DFT results

Zr3Ir6FeCo2 (space group No. 12) by GGA-PBEsol (remark: not the ground state) → cell volume V 347.1 Å³, number of atoms in the cell 24
DyNi2Ge2 (space group No. 139) by PET-OMat-S (machine-learned potential) → unit cell volume 161.3 Å³, number of formula units Z 2
Sn5STe4 (space group Imm2) by GGA-PBEsol → unit cell volume 601.3 Å³, number of formula units Z 2
DyPd2In (space group No. 225) by GAM → unit-cell volume (Z = 4) 335.5 Å³
Ba2GeSiN4 (space group No. 36) by r²SCAN → volume of the unit cell 508.5 Å³, number of atoms in the cell 32, volume per atom 15.89 Å³
TlBS2 (space group No. 167) by r2SCAN+rVV10 → volume of the unit cell (hexagonal axes, 72 atoms) 1726 Å³
La2CrO6 (space group No. 15) by HSE → volume of the unit cell (36 atoms) 512.3 Å³, volume per atom 14.23 Å³
orthorhombic lead bromide by r2SCAN+rVV10 → cell volume (Z = 4) 362.3 Å³
ordered Si0.4375Ge0.5625 (space group No. 156) by PET-OMAD-S (machine-learned potential) → cell volume (16 atoms) 342.4 Å³
RbCuTaN2 (space group No. 115) by GGA-PBE → cell volume 94.22 Å³, number of atoms in the cell 5
Ba2ZrPdO6 (space group No. 225) by PET-OMAD-S (machine-learned potential) → unit cell volume 540.3 Å³, number of atoms in the cell 40
Cu2TiAs2 (space group No. 164) by LDA → cell volume (Z = 1) 75.83 Å³, volume per atom 15.17 Å³
α-tin monoxide (space group No. 129) by r2SCAN+rVV10 → conventional cell volume 68.54 Å³, number of atoms in the cell 4
chalcopyrite silver gallium selenide by r²SCAN → unit-cell volume (Z = 4) 397.9 Å³, volume per atom 24.87 Å³
Ca4HfAs4 (space group No. 12) by r²SCAN → unit cell volume 939.6 Å³, number of atoms in the cell 36, volume per atom 26.10 Å³
VTa2Nb2 (space group P-1) by HISS → volume of the unit cell 85.80 Å³, number of formula units Z 1
Mg3NiRh2 (space group Cmmm) by r²SCAN → cell volume V 173.8 Å³, number of formula units Z 2, volume per atom 14.48 Å³
TiO (titanium monoxide) (space group No. 187) by r²SCAN → volume of the unit cell (2 atoms) 19.18 Å³
Sr3Fe2O5Br2 (space group No. 139) by r2SCAN+U+rVV10 → conventional cell volume (Z = 2) 396.7 Å³
Ca3SSe2 (space group No. 71) by GGA-PBEsol → unit cell volume (Z = 2) 291.3 Å³
LiICl2 (space group No. 194) by r²SCAN → unit cell volume 216.4 Å³, number of atoms in the cell 8
ordered Zr0.5Ti0.5Te2 (space group No. 164) by r2SCAN+D4 → unit cell volume (6 atoms) 176.5 Å³, volume per atom 29.42 Å³
Co2NiAl3 (space group No. 164) by PET-OMat-S (machine-learned potential) → cell volume 70.72 Å³, number of atoms in the cell 6
Sr2RhSe3F (space group No. 62) by r²SCAN → conventional cell volume (28 atoms) 631.4 Å³
Al5N4 (space group No. 166) by r2SCAN+D3(BJ) → unit cell volume (hexagonal axes, Z = 3) 243.4 Å³, volume per atom 9.016 Å³
TaCo6Si6 (space group No. 191) by GGA-PBEsol → volume of the conventional unit cell (Z = 1) 148.8 Å³
MgCuZn2O4 (space group No. 8) by GGA-PBE → unit cell volume (16 atoms) 195.9 Å³
KLi2Sb (space group Fm-3m) by GGA-PBEsol → volume of the unit cell (16 atoms) 361.4 Å³
Ba2Pd6SiAs (space group No. 166) by PET-MAD-S 1.6 (machine-learned potential) → volume of the unit cell (hexagonal axes) 640.6 Å³, number of atoms in the cell 30
BaAgSbSe3 (space group P21/m) by GGA-PBEsol → unit cell volume 325.6 Å³, number of formula units Z 2
Li2BiS3 (space group No. 2) by r²SCAN → volume of the unit cell (Z = 2) 261.4 Å³
CrMnTe2 (space group No. 160) by MACE-MPA-0 (machine-learned potential) → cell volume (hexagonal axes) 382.4 Å³, number of atoms in the cell 12